DFT results

SbSeY2 (Pmmn) was studied in r²SCAN+rVV10, where its unit cell volume equals 212.9 Å³ and its number of formula units Z equals 2.
Ga4SnSb2Se (I-4) was studied in r²SCAN+rVV10, where its conventional cell volume (16 atoms) equals 441.3 Å³.